Cs2Ca2SbBi (P4mm) by HSE06 => bulk modulus B 17 GPa